Simulation summary

compound & symmetry & functional & result \\
\hline
KBeNbO4 & Pna21 & r2SCAN & magnetic moment 0.00 μB/formula unit \\
orthorhombic In1 Mn2 O5 & Pbam & r2SCAN+U & net magnetic moment 0.00 μB per formula unit \\